Calculated properties

Hf8Si [I4/mmm] by PET-OMat-S (machine-learned potential) => volume of the unit cell (18 atoms) 379.9 Å³, volume per atom 21.10 Å³
ErScCuZn [P4/nmm] by DFT-r2SCAN => cell volume (8 atoms) 153.3 Å³
AlGaNP [Pm] by DFT-r2SCAN => cell volume (Z = 6) 367.9 Å³
bcc Tl by DFT-r2SCAN => volume of the conventional unit cell 60.06 Å³, number of atoms in the cell 2